Calculated properties

Q: What does r2SCAN give for Cs2LiMn(CN)6 [Fm-3m]?
A: The log moment slope with log volume is 0.00 and the hydrostatic bulk modulus is 26.9 GPa.

Task: estimate the r2SCAN result for tetragonal Sc3In2Ga [No. 123].
Answer: log moment slope with log volume 0.49 and hydrostatic bulk modulus 75.0 GPa

Task: estimate the r2SCAN result for monoclinic Y5Si4 [No. 14].
Answer: log moment slope with log volume 1.11 and hydrostatic bulk modulus 73.4 GPa

Q: What does r2SCAN give for VNiPt [Pmmm]?
A: The log moment slope with log volume is 19.9 and the hydrostatic bulk modulus is 245 GPa.

Task: estimate the r2SCAN+U result for quadruple perovskite CeCu3Mn4O12.
Answer: log moment slope with log volume 0.66 and hydrostatic bulk modulus 213 GPa

Q: What does r2SCAN give for orthorhombic Ba6Zn5 [No. 71]?
A: The log moment slope with log volume is 1.66 and the hydrostatic bulk modulus is 19.3 GPa.

Task: estimate the r2SCAN result for cubic Sc6TiSe8 [No. 225].
Answer: log moment slope with log volume 0.16 and hydrostatic bulk modulus 78.9 GPa

Q: What does r2SCAN give for monoclinic Hf2FeP [No. 11]?
A: The log moment slope with log volume is 1.90 and the hydrostatic bulk modulus is 155 GPa.

Task: estimate the r2SCAN result for hexagonal Tm2Co7B3 [No. 191] (remark: 4f moments left out).
Answer: log moment slope with log volume 1.09 and hydrostatic bulk modulus 198 GPa

Task: estimate the r2SCAN result for hexagonal Hf3Ti3CoTe2 [No. 189].
Answer: log moment slope with log volume 7.30 and hydrostatic bulk modulus 131 GPa

Q: What does r2SCAN give for orthorhombic CaFeN3 [No. 63]?
A: The log moment slope with log volume is 1.30 and the hydrostatic bulk modulus is 90.4 GPa.

Task: estimate the r2SCAN result for CaCuF4 [Pnc2].
Answer: log moment slope with log volume 0.01 and hydrostatic bulk modulus 74.4 GPa

Task: estimate the r2SCAN result for orthorhombic Zr8Co3Cu [No. 21].
Answer: log moment slope with log volume 10.1 and hydrostatic bulk modulus 94.5 GPa

Q: What does r2SCAN give for hexagonal MnSn [No. 194]?
A: The log moment slope with log volume is 0.68 and the hydrostatic bulk modulus is 64.0 GPa.

Q: What does r2SCAN give for monoclinic CeCoC2 [No. 9]?
A: The log moment slope with log volume is 2.64 and the hydrostatic bulk modulus is 148 GPa.

Q: What does r2SCAN give for orthorhombic Ti12In3Sb [No. 47]?
A: The log moment slope with log volume is 2.99 and the hydrostatic bulk modulus is 107 GPa.

Q: What does r2SCAN give for hexagonal TiVAl [No. 194]?
A: The log moment slope with log volume is 1.90 and the hydrostatic bulk modulus is 113 GPa.

Task: estimate the r2SCAN result for tetragonal La4Y5 [No. 139].
Answer: log moment slope with log volume 1.77 and hydrostatic bulk modulus 30.5 GPa

Q: What does r2SCAN give for orthorhombic ScTi [No. 59]?
A: The log moment slope with log volume is 3.42 and the hydrostatic bulk modulus is 72.3 GPa.

Task: estimate the r2SCAN result for Ni3AuC [Pm-3m].
Answer: log moment slope with log volume 1.24 and hydrostatic bulk modulus 221 GPa

Task: estimate the r2SCAN+rVV10 result for monoclinic Y4IrTe2Se [No. 10].
Answer: log moment slope with log volume 2.67 and hydrostatic bulk modulus 67.5 GPa

Q: What does r2SCAN give for TiCuAu4 [Pmmm]?
A: The log moment slope with log volume is 2.48 and the hydrostatic bulk modulus is 151 GPa.